First-principles data

CoNi3Si8 (Pm-3m); PBE; conventional cell volume: 157.6 Å³; number of atoms in the cell: 12
copper zinc chloride CuZnCl₃ (R3̄c); r2SCAN+rVV10; volume of the unit cell (hexagonal axes, Z = 6): 572.7 Å³; volume per atom: 19.09 Å³
SrH2 (Fm-3m); PBE+D3(BJ); unit cell volume: 198.4 Å³; number of atoms in the cell: 12; volume per atom: 16.53 Å³
ScZr2MgN (P4/mmm); HSE06; volume of the conventional unit cell: 90.72 Å³; number of atoms in the cell: 5
Cs2KNaAu2As2 (Pm); SevenNet-l3i5 (machine-learned potential); unit cell volume (8 atoms): 280.8 Å³
NdCoAsO (P4/nmm); r²SCAN; unit-cell volume: 132.4 Å³; number of atoms in the cell: 8; volume per atom: 16.55 Å³
K₂GeBr₆ (P4/mnc); r²SCAN; volume of the unit cell (18 atoms): 562.0 Å³
beryllium hydride BeH₂ (I4̄2d); PET-OMat-S (machine-learned potential); unit cell volume (Z = 4): 97.07 Å³
Lu-Ni-Pb compound LuNiPb (P6̄2m); PBEsol; unit-cell volume (Z = 3): 174.2 Å³
cadmium zinc selenide Cd₂Zn₃Se₅ (I4̄m2); Stillinger-Weber (force field); cell volume V: 492.7 Å³; number of formula units Z: 2; volume per atom: 24.63 Å³
yttrium nickel aluminum germanide Y₃NiAl₃Ge₂ (P6̄2m); GAM; unit cell volume: 170.9 Å³; number of atoms in the cell: 9
lithium tungsten oxide Li₃WO₄ (P2/c); r²SCAN; cell volume V: 141.9 Å³; number of formula units Z: 2; volume per atom: 8.870 Å³
SrAl₂Po₄ (I422); PET-MAD-S 1.6 (machine-learned potential); volume of the unit cell (Z = 2): 508.1 Å³
barium zinc oxide BaZnO₂ (Cmcm); PET-OMAD-S (machine-learned potential); volume of the conventional unit cell: 243.9 Å³; number of atoms in the cell: 16
Rb₂TiBr₄I₂ (C2/m); PET-OMat-S (machine-learned potential); volume of the conventional unit cell (18 atoms): 699.0 Å³; volume per atom: 38.83 Å³
ordered In₀.₅Ga₀.₅P₀.₅Sb₀.₅ (P3m1); SevenNet-l3i5 (machine-learned potential); cell volume V: 112.5 Å³; number of atoms in the cell: 4